| formula | symmetry | method | density of states at the Fermi energy [per eV per atom] |
|---|---|---|---|
| ScTa4B6 | Cmmm | r²SCAN | 0.17 |
| monoclinic Sc6Ge2BiSe3 | No. 12 | r²SCAN | 0.23 |
| hexagonal La3Al4Sn2 | No. 189 | r²SCAN | 0.26 |
| orthorhombic ZrCoSi | No. 62 | r²SCAN | 0.45 |
| monoclinic Hf4CO | No. 14 | r²SCAN | 0.31 |
| tetragonal ordered Hf2.5Zr0.5Fe2 | No. 123 | r²SCAN | 0.67 |
| monoclinic Sc2CoSi3 | No. 8 | r²SCAN | 0.55 |
| hexagonal Y5Sb4 | No. 193 | r2SCAN+rVV10 | 0.72 |
| orthorhombic GdPdAl | No. 62 | r²SCAN | 0.46 |
| tetragonal Zr5Cu4Al | No. 123 | r²SCAN | 0.60 |
| MnPd5S | P4/mmm | r²SCAN | 0.39 |
| Zr3RuN | Cmcm | r²SCAN | 0.82 |